Simulation summary

r2SCAN meta-GGA run on tetragonal Y3Ru2Ag [No. 123] finished: shear modulus = 41.0 GPa, Young's modulus = 107 GPa, Poisson ratio = 0.31, density = 7.60 g/cm³, hydrostatic bulk modulus = 92.3 GPa, universal anisotropy index = 0.41
r2SCAN meta-GGA run on rhombohedral La3O3S [No. 148] finished: shear modulus = 45.2 GPa, Young's modulus = 116 GPa, Poisson ratio = 0.28, density = 5.58 g/cm³, hydrostatic bulk modulus = 89.2 GPa, universal anisotropy index = 0.08
r2SCAN+U run on tetragonal chromium(II,III) oxide (Cr3O4) [No. 141] finished: shear modulus = 73 GPa, Young's modulus = 191 GPa
r2SCAN meta-GGA run on ZnV4S8 [F-43m] finished: shear modulus = 46.3 GPa, Young's modulus = 116 GPa, Poisson ratio = 0.25, density = 3.75 g/cm³, hydrostatic bulk modulus = 76.8 GPa, universal anisotropy index = 0.20
r2SCAN meta-GGA run on monoclinic MnNiAs4 [No. 10] finished: shear modulus = 53.8 GPa, Young's modulus = 132 GPa, Poisson ratio = 0.23, density = 6.65 g/cm³, hydrostatic bulk modulus = 74.4 GPa, universal anisotropy index = 2.2
r2SCAN+rVV10 run on rhombohedral Ba3V2S8 [No. 166] finished: shear modulus = 19.5 GPa, Young's modulus = 51.0 GPa, Poisson ratio = 0.31, density = 3.82 g/cm³, hydrostatic bulk modulus = 43.9 GPa, universal anisotropy index = 0.36
r2SCAN meta-GGA run on rhombohedral NaBa3RuO6 [No. 167] finished: shear modulus = 46 GPa, Young's modulus = 118 GPa
r2SCAN meta-GGA run on monoclinic copper uranate (CuUO4) [No. 14] finished: shear modulus = 46.2 GPa, Young's modulus = 123 GPa, Poisson ratio = 0.33, density = 7.72 g/cm³, hydrostatic bulk modulus = 118 GPa, universal anisotropy index = 2.7
r2SCAN+rVV10 run on Gd6FeBi2 [P-62m] finished: shear modulus = 30.6 GPa, Young's modulus = 78.0 GPa, Poisson ratio = 0.28, density = 9.15 g/cm³, hydrostatic bulk modulus = 57.7 GPa, universal anisotropy index = 0.11
r2SCAN meta-GGA run on CaB2S3O13 [P21/m] finished: shear modulus = 32.1 GPa, Young's modulus = 77.4 GPa, Poisson ratio = 0.21, density = 2.83 g/cm³, hydrostatic bulk modulus = 38.8 GPa, universal anisotropy index = 1.5
r2SCAN meta-GGA run on rhombohedral Ca6Cr2N6H [No. 148] finished: shear modulus = 68.5 GPa, Young's modulus = 165 GPa, Poisson ratio = 0.21, density = 3.35 g/cm³, hydrostatic bulk modulus = 94.5 GPa, universal anisotropy index = 0.01
r2SCAN meta-GGA run on MgAl2S4 [I-4] finished: shear modulus = 24 GPa, Young's modulus = 61 GPa